Simulation summary

Calculations on Sn₃Br₂I₄ in P3̄m1, No. 164 (at p = 4 GPa) with r2SCAN0 yield a calculated E_g of 2.61 eV.